First-principles data

Al4 Pt1 Si1 in No. 123 was studied in PET-OMat-S (machine-learned potential), where its lowest optical phonon frequency at Γ (imaginary shown as negative) equals 119.2 cm^-1.